Cu2BeSiS4 (I-42m), Cu vacancy by r2SCAN with HSE06 band edges → transition level above valence band (0/-1) 0.15 eV, transition level below conduction band (0/-1) 2.56 eV
RbKCo₂Cl₈ (P1̄, no. 2) by r2SCAN+U+rVV10 → electron density of states mass 12 m_e, effective density of conduction states at 300 K 1.1e+21 per cm³, distance to the next conduction band of its spin 0.01 eV, hole mass 6.9 m_e, hole density of states mass 8.0 m_e, effective density of valence states at 300 K 5.7e+20 per cm³
YMg₂SnN (P4/mmm, no. 123) by DFT-r2SCAN → interband ε2 (3 eV) 15, interband ε2 (5 eV) 7.4
Zr₂Pd₂Cu₂InGa (P4̄m2, no. 115) by DFT-r2SCAN → mean Bader basin volume (Zr) 13.7 Å³, mean Bader basin volume (Pd) 19.9 Å³, mean Bader basin volume (Cu) 15.1 Å³, mean Bader basin volume (In) 18.4 Å³, mean Bader basin volume (Ga) 15.3 Å³